First-principles data

HSE predicts that V5Mo4 in P-3m1, #164 has a unit-cell volume (9 atoms) of 125.5 Å³.
r²SCAN predicts that YPt3P in I4mm, #107 has a unit cell volume (Z = 2) of 173.4 Å³ and a volume per atom of 17.34 Å³.
GGA-PBEsol predicts that Ir2Ni in I4/mmm has a volume of the unit cell (6 atoms) of 77.59 Å³.
r²SCAN predicts that HfTiPd4Pt2 in I4/mmm, #139 has a unit cell volume of 246.1 Å³ and a number of atoms in the cell of 16.
PET-OMAD-S (machine-learned potential) predicts that Cd2TeSe in P-4m2, #115 has a cell volume V of 124.4 Å³ and a number of atoms in the cell of 4.
DFT-LDA gives Hf2TiRu3Al6 in Imm2, #44 a conventional cell volume (24 atoms) of 353.4 Å³.
r2SCAN+U predicts that Ni3O4 in C2/m has a cell volume (28 atoms) of 275.5 Å³.
r2SCAN+D3(BJ) predicts that TiWMo2Se4Te4 in Cm has a unit cell volume of 557.7 Å³ and a number of atoms in the cell of 24.
r²SCAN gives CdInAsS in R3m, #160 a unit cell volume (hexagonal axes, Z = 3) of 324.6 Å³.
r2SCAN+rVV10 predicts that SnPb2CGe2 in I-4m2, #119 has a cell volume V (Z = 2) of 310.7 Å³ and a volume per atom of 25.89 Å³.
HSE gives Pd2AgGa in P4/mmm a conventional cell volume (Z = 1) of 61.39 Å³.
r²SCAN gives MnCo2B in Amm2, #38 a cell volume V (Z = 2) of 81.04 Å³.